TlErSe2 (α-NaFeO2 type, R-3m, hexagonal axes, Z = 3) | experimental | cell volume V 349.4 Å³
TbB6 (CaB6 type, Pm-3m, Z = 1) | experimental | cell volume V 68.96 Å³